At the r2SCAN level, Sc2Mg3Zn3 in R3m shows an interband ε2 (0.5 eV) of 29, an interband ε2 (0.75 eV) of 21, an interband ε2 (1 eV) of 35, an interband ε2 (1.25 eV) of 33, an interband ε2 (1.5 eV) of 19 and an interband ε2 (2 eV) of 17.

At the LDA level, ordered GeS$_{0.5}$Te$_{1.5}$ in Cm ((001)-plane biaxial strain: +1.6%) (remark: doubtful: a label or description may not fit the structure that was computed) shows a volume of 32 Å³/atom.

At the r2SCAN level, ordered Hf$_{0.5}$Ti$_{0.5}$O$_2$ in P$\bar{1}$ shows a nearest neighbours (Ti–O) of 1.82 Å and a nearest neighbours (Hf–O) of 2.05 Å.

At the HSE06 + SOC level, mobile electrons in HfGeTe in P4/nmm shows a Seebeck coefficient at 900 K (doping 1e+21 per cm³) of 2 μV/K.